DFT results

At the DFT (PBEsol) level, TaGa (space group Cmcm) shows a volume of the unit cell of 127.7 Å³, a number of formula units Z of 4 and a volume per atom of 15.96 Å³.
According to r2SCAN+rVV10, TaF<sub>5</sub> (space group Pnma) has a unit-cell volume (Z = 4) of 370.6 Å³ and a volume per atom of 15.44 Å³.
At the r2SCAN meta-GGA level, parawollastonite-type CdSiO<sub>3</sub> shows a unit cell volume of 763.2 Å³ and a number of formula units Z of 12.
According to MACE-MPA-0 (machine-learned potential), CoAl (space group P213) has a volume of the unit cell of 96.64 Å³ and a number of atoms in the cell of 8.
At the HSE06 hybrid DFT level, Ta<sub>2</sub>O<sub>3</sub>Cl<sub>3</sub> (space group Cmmm) shows a cell volume V of 1578 Å³ and a number of atoms in the cell of 64.
According to r2SCAN meta-GGA, Sc<sub>2</sub>Ru<sub>3</sub>Si (space group P6<sub>3</sub>/mmc) has a conventional cell volume of 190.0 Å³ and a number of formula units Z of 2.
At the r2SCAN meta-GGA level, K2Cu3O2I (space group R-3m) shows a unit-cell volume (hexagonal axes, Z = 3) of 595.7 Å³.
At the PET-OMat-S (machine-learned potential) level, chalcopyrite MgSiAs<sub>2</sub> shows a cell volume V (16 atoms) of 385.8 Å³.
According to rev-vdW-DF2, PbBr<sub>2</sub> (space group Cmce) (remark: doubtful: a label or description may not fit the structure that was computed) has a unit cell volume (Z = 4) of 437.1 Å³.
According to rev-vdW-DF2, DyI3 (space group R-3) has a volume of the conventional unit cell (hexagonal axes, Z = 6) of 998.4 Å³.
According to DFT (PBEsol), NaLi3Te2 (space group P-4m2) has a volume of the unit cell of 149.2 Å³ and a number of formula units Z of 1.
At the r2SCAN meta-GGA level, Ti<sub>2</sub>NbMo (space group Imm2) shows a cell volume of 267.4 Å³ and a number of atoms in the cell of 16.
At the N12 level, BaMg<sub>2</sub>Sb<sub>2</sub> (space group P-3m1) shows a cell volume V (Z = 1) of 156.9 Å³.
At the PET-OMAD-S (machine-learned potential) level, KLiHgTe<sub>2</sub> (space group I-4m2) shows a cell volume V of 298.6 Å³, a number of atoms in the cell of 10 and a volume per atom of 29.86 Å³.
According to r2SCAN+rVV10, Ba2SiTe5 (space group Cm) has a conventional cell volume of 616.3 Å³ and a number of atoms in the cell of 16.
At the CAM-B3LYP level, Mg<sub>2</sub>C<sub>3</sub> (space group C2/m) shows a unit cell volume (Z = 2) of 108.0 Å³ and a volume per atom of 10.80 Å³.
At the r2SCAN+rVV10 level, Cd<sub>2</sub>ZnS<sub>3</sub> (space group Cmc2<sub>1</sub>) shows a unit cell volume (24 atoms) of 550.6 Å³.
At the MACE-MPA-0+D3(BJ) (machine-learned potential) level, YAgSTe (space group P2<sub>1</sub>) shows a unit-cell volume of 197.2 Å³ and a number of formula units Z of 2.
At the r2SCAN+rVV10 level, Ba<sub>2</sub>Zn (space group I4/mmm) shows a cell volume of 254.2 Å³ and a number of formula units Z of 2.
According to PET-OMat-S (machine-learned potential), InZr<sub>3</sub>C<sub>2</sub> MAX phase has a unit cell volume (Z = 2) of 200.5 Å³.
According to HSEsol, Al<sub>4</sub>SnS<sub>8</sub> (space group R3m) has a cell volume V (hexagonal axes) of 740.2 Å³, a number of formula units Z of 3 and a volume per atom of 18.98 Å³.
According to PET-OMAD-S (machine-learned potential), KRbBi<sub>2</sub>S<sub>4</sub> (space group C2) has a cell volume V of 485.7 Å³ and a number of formula units Z of 2.
According to DFT (PBEsol), Cs<sub>2</sub>YScSe<sub>4</sub> (space group P-3m1) has a unit cell volume (8 atoms) of 237.3 Å³ and a volume per atom of 29.66 Å³.
According to r2SCAN meta-GGA, In3PaF8 (space group Pm-3m) has a cell volume V (Z = 1) of 226.0 Å³.